Simulation summary

Calculations on Sc4Ni2RhGa (R-3m) with r²SCAN yield a log-log slope of magnetic moment versus volume of 6.23 and an incompressibility K of 112 GPa.